DFT results

When ScN (Fm-3m) is measured, a = 4.505 Å (NaCl type). Calculations on rock-salt ScN (space group Fm-3m) with AM05 yield an a-axis lattice constant of 4.466 Å.

Calculations on monoclinic As4Te3S3 (space group Cm, no. 8) with HSE06+D3 yield an a-axis lattice constant of 13.89 Å, a lattice constant b of 3.770 Å, a lattice constant c of 9.743 Å, a ρ_calc of 5.089 g cm⁻³, an average nearest-neighbor distance ⟨dNN⟩ of 2.441 Å and a cell angle beta (conventional cell) of 95.15 degrees.

Calculations on Sr2ScRuO6 (space group P4/mmm) with r2SCAN meta-GGA yield an a-axis lattice constant of 3.994 Å, a lattice constant c of 8.020 Å, a ρ_calc of 5.415 g cm⁻³ and an average nearest-neighbor distance ⟨dNN⟩ of 2.115 Å.

Calculations on tetragonal Ba2Lu2O5 (space group P4/mmm, no. 123) with HSE06 hybrid DFT yield an a-axis lattice constant of 4.311 Å and a lattice constant c of 8.357 Å.

In experiments on ScCl3 (R-3), a = 6.384, c = 17.78 Å (BiI3 type). With HSE06+D3, we obtain for rhombohedral scandium trichloride (space group R-3, no. 148) an a-axis lattice constant of 6.314 Å and a lattice constant c of 17.434 Å.

With r2SCAN meta-GGA, we obtain for MgHfBi (space group P4/nmm) an a-axis lattice constant of 4.354 Å, a lattice constant c of 7.559 Å, a ρ_calc of 9.541 g cm⁻³, an average nearest-neighbor distance ⟨dNN⟩ of 3.022 Å and a smallest interatomic separation of 2.994 Å.

Calculations on As substituting for O in 2H-YCuO2 (space group P63/mmc) (1 in 16) with r2SCAN meta-GGA yield an a-axis lattice constant of 3.542 Å, a lattice constant c of 11.37 Å, an average nearest-neighbor distance at the doped site of 2.253 Å and a change in cell volume per atom of 0.547 %.

In experiments on MgCu2 (Fd-3m), a = 7.034 Å (C15). Calculations on cubic MgCu2 (space group Fd-3m, no. 227) with optB88-vdW yield an a-axis lattice constant of 7.030 Å.